Computed values

crystal; symmetry; theory; electronic DOS at the Fermi energy [per eV per atom]
B1 vanadium carbide; -; r2SCAN meta-GGA; 0.54
La3Rh2Si4; C2/m; r2SCAN meta-GGA; 0.63
BaZrIr; #129; r2SCAN meta-GGA; 0.97
NiAuAs4; P21/c; r2SCAN meta-GGA; 0.44